DFT results

1. praseodymium silver arsenide (PrAgAs₂) (Pnma): r2SCAN ρλ along the worst axis 578 ×10⁻¹⁶ Ω m²
2. silver aluminum selenide (AgAlSe₂) (P4₂/m), for T = 300 K: r2SCAN+rVV10 ω at 50% κph accumulation (100 nm grains) 68 cm⁻¹, ω at 90% κph accumulation (100 nm grains) 158 cm⁻¹